Calculated properties

Task: estimate the r2SCAN result for Sb2TiAlO6 (Pmm2) (remark: another spin order may be lower).
Answer: net magnetic moment per f.u. 0.81 μ_B

Task: estimate the r2SCAN result for Cu$_2$BeTiSe$_4$ (P$\bar{4}$2m).
Answer: net magnetic moment per f.u. 0.00 μ_B

Q: What does r2SCAN+D4 give for zinc telluride (P4/nmm)?
A: The net magnetic moment per f.u. is 0.00 μ_B.

Task: estimate the r2SCAN result for CsLa$_3$Ni$_8$Ge$_8$ (P4/mmm).
Answer: net magnetic moment per f.u. 0.00 μ_B

Task: estimate the r2SCAN result for Pt$_5$SeS$_4$ (P4$_2$/m).
Answer: net magnetic moment per f.u. 0.00 μ_B

Task: estimate the r2SCAN result for niggliite (PtSn).
Answer: net magnetic moment per f.u. 0.00 μ_B

Task: estimate the r2SCAN result for La2Pd6Ge (Fm-3m).
Answer: net magnetic moment per f.u. 0.00 μ_B

Q: What does r2SCAN give for Cu$_2$Al$_6$O$_5$(BO$_3$)$_4$ (Cm)?
A: The net magnetic moment per f.u. is 0.00 μ_B.

Q: What does HSE06 give for Zn$_8$TeS$_7$ (F$\bar{4}$3m)?
A: The net magnetic moment per f.u. is 0.00 μ_B.

Q: What does PBEsol give for SrCaRu$_2$O$_6$ (I$\bar{4}$2m) (remark: another spin order may be lower)?
A: The net magnetic moment per f.u. is 3.60 μ_B.

Task: estimate the r2SCAN result for CoPt (I41/amd).
Answer: net magnetic moment per f.u. 2.41 μ_B

Task: estimate the r2SCAN result for CaIrAl4Si2 (P4/mmm).
Answer: net magnetic moment per f.u. 0.00 μ_B